Calculations on Pt2Sb [Cmc21, #36] with DFT (r2SCAN) yield a B_0 of 170 GPa.